Simulation summary

Calculations on B2 Co5 Ge1 Sc2 (#127) with r2SCAN yield a Ge NQCC (absolute value) of 36.7 MHz, a highest NQR transition frequency for Ge of 6.11 MHz, an electric field gradient (EFG) V_zz at boron nuclei of 0.17 ×10²¹ V/m², a η of the EFG at B of 0.99, a B NQCC (absolute value) of 0.169 MHz and a highest NQR transition frequency for B of 0.097 MHz.